First-principles data

| Crystal | Space group | Functional | Result |
|---|---|---|---|
| Ba2Cu2O3 | C2/m | PBEsol | unit cell volume 286.8 Å³; number of formula units Z 2; volume per atom 20.49 Å³ |
| Li3H2At | I4/mmm | r2SCAN | volume of the unit cell (12 atoms) 185.0 Å³; volume per atom 15.42 Å³ |